Simulation summary

[DFT-r2SCAN] CdCu2GeSe4 (Pc): density of states effective mass for electrons = 0.053 m₀, effective DOS Nc (T = 300 K) = 3e+17 per cm³, CB1–CB2 separation = 0.62 eV, effective mass (holes) = 0.83 m₀, m*_DOS,h = 1.0 m₀, valence band effective density of states Nv at 300 K = 2.6e+19 per cm³
[DFT-r2SCAN] BaF6GaK (P312): density of states effective mass for electrons = 0.56 m₀, effective DOS Nc (T = 300 K) = 1e+19 per cm³, CB1–CB2 separation = 1.71 eV, effective mass (holes) = 20 m₀, m*_DOS,h = 17 m₀, valence band effective density of states Nv at 300 K = 1.7e+21 per cm³
[DFT-r2SCAN] BaCaHfZrO6 (F-43m): density of states effective mass for electrons = 1.4 m₀, effective DOS Nc (T = 300 K) = 4.3e+19 per cm³, CB1–CB2 separation = 0.00 eV, effective mass (holes) = 2.0 m₀, m*_DOS,h = 6.2 m₀, valence band effective density of states Nv at 300 K = 3.9e+20 per cm³
[r2SCAN+rVV10] Ba2CoO2Te2Zn (P3m1): density of states effective mass for electrons = 5.0 m₀, effective DOS Nc (T = 300 K) = 2.8e+20 per cm³, energy of the next same-spin conduction band above the lowest conduction band = 0.32 eV, effective mass (holes) = 3.0 m₀, m*_DOS,h = 3.9 m₀, valence band effective density of states Nv at 300 K = 1.9e+20 per cm³